crystal	space group	case	measured	theory	remark	energy of formation [eV/atom]
Sc4TaTiCo6	#139	-	-	DFT-PBEsol	-	-0.35
tetragonal iron(II) chromite	-	-	FeCr2O4 (chromite, Fd-3m): formation enthalpy = -1444.7 kJ/mol (298 K)	r2SCAN+U+rVV10	-	-2.17
NaIn2Br3	#12	C2 ordering, 50% unlike pairs	-	SCAN	doubtful: it includes the strain energy of another functional's geometry	-1.15
RhGa3P2	#119	-	-	r2SCAN+rVV10	-	-0.52
Sc2ZrCo	P4/mmm	-	-	DFT-r2SCAN	-	-0.12
Sr0.5Ba1.5Ti6O13	#12	statistically disordered mixed crystal	-	r2SCAN+U	-	-3.34
InNb0.1Ta0.9O4	#13	statistically disordered mixed crystal	-	DFT-r2SCAN	-	-2.62
Na2PbS2	P-3	-	-	DFT-r2SCAN	-	-1.02
Mn2FeAlO6	#1	-	-	r2SCAN+U	-	-2.23
CsNO3	P31	-	formation enthalpy = -506 kJ/mol, or -1.049 eV/atom (298 K)	DFT-PBEsol	-	-1.12
VSnSb	#70	-	-	DFT-r2SCAN	-	-0.09
ZnNiGaO4	#15	-	-	r2SCAN+U	-	-1.66
Ca3Mg2Cu2Sb4	#164	-	-	r2SCAN+rVV10	-	-0.81
BeZnSn2P2As2	#1	-	-	DFT-HSE06	-	-0.26
HfZrN	#156	-	-	DFT-r2SCAN	-	-1.35
TaRh5Ga4	#123	-	-	DFT-r2SCAN	-	-0.71
Nb1.5Hf1.5Si2	P4/mbm	random alloy	-	DFT-r2SCAN	-	-0.81
Fe2Ir	Cmcm	-	-	DFT-r2SCAN	-	-0.16
Rb3Sn4Cl12	Im-3	-	-	r2SCAN+rVV10	-	-1.54
Cs2PbNpS4	#10	-	-	r2SCAN+rVV10	-	-1.49
Sr2LaNbO6	#12	-	-	DFT-PBEsol	-	-3.13
fluorite cadmium(II) fluoride	#225	-	formation enthalpy = -700.4 kJ/mol (C1 (fluorite), 298.15 K)	rVV10	-	-2.33
MgZr3As	Pm-3m	-	-	MS-PBEl	-	-0.10
beta-NaCaAlF6	-	-	-	DFT-r2SCAN	-	-3.83
Sc2AsN	#123	-	-	DFT-PBEsol	-	-1.20
LaY2Ag6	P6/mmm	-	-	DFT-r2SCAN	-	-0.26
Ag3Ga2Al	#59	-	-	DFT-r2SCAN	-	0.01
IrPt4Al5	#83	-	-	DFT-r2SCAN	-	-0.99
Ag2CdGeS4	#33	-	-	DFT-r2SCAN	-	-0.45
Sr4Hf2.286Ti0.714O10	#139	statistically disordered mixed crystal	-	DFT-r2SCAN	-	-3.51
Ta2NiS5	Cmcm	-	-	DFT-HSE06	-	-1.05
Zn4CoMnGe3Te9	#8	-	-	DFT-HSE06	-	-0.38